baddeleyite-type hafnia, magnesium–vacancy defect pair (Mg_Hf–V_O) by r2SCAN (remark: the host may rearrange around Mg_Hf–v_O(+2)) -> (+2/0) transition level above the valence band 0.13 eV
ZnP2 (001) with a TaB2 (10-12) overlayer by r2SCAN+rVV10 with HSE06 band edges (remark: this method failed a lab check: a barrier's change between two metals on one substrate) -> Schottky barrier Φn 0.76 eV, Schottky barrier Φp 1.37 eV